Computed values

When In₂GaAs₃ (No. 44) is calculated with PBEsol, the unit cell volume is 314.9 Å³, the number of formula units Z is 2 and the volume per atom is 26.24 Å³.

We ran MS-B86bl on Hf₃N (No. 182) and found that its unit cell volume (8 atoms) is 137.8 Å³.

We ran optPBE-vdW on PtAg15 (P-6m2) and found that its unit cell volume (Z = 1) is 286.1 Å³ and its volume per atom is 17.88 Å³.

When NpRh₂Ge₂ (No. 139) is calculated with BEEF-vdW (remark: doubtful: the cells may be in different spin or electronic states, so their differences needn't come from the stated change), the unit cell volume is 182.2 Å³ and the number of formula units Z is 2.

When NbAl3 (Cmmm) is calculated with r2SCAN, the unit cell volume is 129.8 Å³ and the number of formula units Z is 2.

When WCl₄ (No. 12) is calculated with vdW-DF-cx, the unit cell volume is 468.6 Å³, the number of atoms in the cell is 20 and the volume per atom is 23.43 Å³.

When Cu2Sb-type MnAlGe is calculated with r2SCAN, the unit cell volume is 89.46 Å³ and the number of formula units Z is 2.

When CsTaBr6 (R-3) is calculated with PET-MAD-S 1.6 (machine-learned potential), the unit cell volume (hexagonal axes, 24 atoms) is 905.4 Å³ and the volume per atom is 37.73 Å³.

We ran LDA on Cs₂K₂ZnBi₂ (No. 166) and found that its unit cell volume (hexagonal axes, Z = 3) is 927.4 Å³.

When Ga7AlP8 (P3m1) is calculated with PBEsol, the unit cell volume (16 atoms) is 322.1 Å³.

We ran MACE-MPA-0 (machine-learned potential) on MnCo₂Ni₁₂ (No. 12) and found that its unit cell volume (Z = 2) is 331.1 Å³.

When Li₃Pm₃ZrSe₈ (No. 166) is calculated with r2SCAN+rVV10, the unit cell volume (hexagonal axes, 45 atoms) is 1122 Å³.

We ran PET-OMAD-S (machine-learned potential) on Ti₂MoAl₃ (No. 10) and found that its unit cell volume is 92.13 Å³ and its number of atoms in the cell is 6.

We ran r2SCAN+rVV10 on BaMnPuSe₄ (No. 11) and found that its unit cell volume is 377.4 Å³ and its number of formula units Z is 2.

When MnPt6Ni5 (Immm) is calculated with PET-OMat-S (machine-learned potential), the unit cell volume is 321.9 Å³ and the number of formula units Z is 2.

When GaSCl (No. 160) is calculated with HSE06+D3, the unit cell volume (hexagonal axes, 9 atoms) is 206.2 Å³.

When brown phase BaNd₂CuO₅ is calculated with r2SCAN+U, the unit cell volume (Z = 2) is 263.3 Å³.

We ran PBEsol on AgZnInSeS2 (P1) (remark: doubtful: it relaxed to a cell whose proportions differ from the given one's by over 8%) and found that its unit cell volume is 278.5 Å³ and its number of atoms in the cell is 12.

When PdAuAg₂Ga₆ (No. 3) is calculated with r2SCAN, the unit cell volume is 178.0 Å³, the number of formula units Z is 1 and the volume per atom is 17.80 Å³.

When Ti₇TaC₄ (No. 160) is calculated with MACE-MPA-0 (machine-learned potential), the unit cell volume (hexagonal axes, 36 atoms) is 480.4 Å³ and the volume per atom is 13.34 Å³.

When beta-Zn₂V₂O₇ is calculated with PBE, the unit cell volume is 287.1 Å³ and the number of atoms in the cell is 22.

We ran HSE06 on Ga3AlPSb3 (Pmm2) and found that its unit cell volume (8 atoms) is 213.1 Å³.

We ran PET-OMat-S (machine-learned potential) on rutile GeO₂ (No. 136) and found that its unit cell volume (6 atoms) is 58.57 Å³.

We ran r2SCAN on Bi₃O₃(OH)Cl₂ (No. 1) and found that its unit cell volume is 193.4 Å³ and its number of atoms in the cell is 10.